Simulation summary

crystal, symmetry, method, remark, ΔH_f [eV atom⁻¹]
ScV2O4, I41/amd, r2SCAN, -, -2.9
KC2O2N5, P-1, r2SCAN, -, 0.0
monoclinic Ge2S6Te, "C2, monoclinic", r2SCAN+rVV10, -, -0.2
tetragonal Fe6GaGe, "P4/mmm, tetragonal", AM05, doubtful: it includes the strain energy of another functional's geometry, -0.1